crystal & symmetry & method & volume of the conventional unit cell [Å³] & number of formula units Z \\
\hline
Ni5GaP & P4/mmm, no. 123 & optB88-vdW & 81.50 & 1 \\